crystal  symmetry  case  theory  result
Ag2IrCuAl2  F222  fixed Ru2IrCuAl2 cell  vdW-DF-cx  DOS near EF (about ±0.2 eV) 0.306 states/eV per atom
Sr2Zn4InGaGe2  Amm2  fixed Sr2Zn4AlGaGe2 cell  DFT-HSE06  DOS near EF (about ±0.2 eV) 0.196 states/eV per atom
YZr2Al  P4/mmm  -  rVV10  DOS near EF (about ±0.2 eV) 0.875 states/eV per atom
V3Nb3Pt2  R32  fixed Ta3Nb3Pt2 cell  LAK  DOS near EF (about ±0.2 eV) 0.821 states/eV per atom; spin polarization ratio near the Fermi energy 31.11 %; largest local magnetic moment (spin contribution) 1.377 Bohr magnetons
BaRhSO6  P312  -  DFT-PBEsol  DOS near EF (about ±0.2 eV) 0.543 states/eV per atom; spin polarization ratio near the Fermi energy -53.82 %; largest local magnetic moment (spin contribution) 0.496 Bohr magnetons
ScIr2AgB2  Cmmm  -  DFT (LDA)  DOS near EF (about ±0.2 eV) 0.469 states/eV per atom
Li3ScAs2  P-3m1  -  DFT-r2SCAN  DOS near EF (about ±0.2 eV) 0.029 states/eV per atom
CoNiCu3  R3m  (11-20) surface, 6.2 Å thick film  DFT-HSE06  DOS near EF (about ±0.2 eV) 0.236 states/eV per atom; spin polarization ratio near the Fermi energy -1.38 %; largest local magnetic moment (spin contribution) 2.090 Bohr magnetons
Ta4Mo  I4/m  (100) surface, 18.2 Å thick film  LDA (VWN)  DOS near EF (about ±0.2 eV) 1.024 states/eV per atom
FeCoPd6  P4/mmm  -  DFT-PBEsol  DOS near EF (about ±0.2 eV) 1.309 states/eV per atom; spin polarization ratio near the Fermi energy -61.79 %; largest local magnetic moment (spin contribution) 3.274 Bohr magnetons
Sc3ZnN  Cmcm  -  vdW-DF2  DOS near EF (about ±0.2 eV) 0.999 states/eV per atom
chromium diboride  R-3m  -  vdW-DF-cx  DOS near EF (about ±0.2 eV) 0.412 states/eV per atom